Computed values

With r2SCAN, we obtain for LuMnCoB$_{2}$ [#119] (remark: the magnetic order is undecided) a largest atomic moment of 2.42 μB, a magnetisation of 0.00 T, a size of the spin polarisation at Fermi level of 0.0 % and a lead of parallel spins over the best other order of -3 meV per magnetic atom. Calculations on the Zn$_{2}$SSe(010) surface [#8] (thickness t = 3.9 Å) with PBEsol yield a surface electron affinity of 3.29 eV.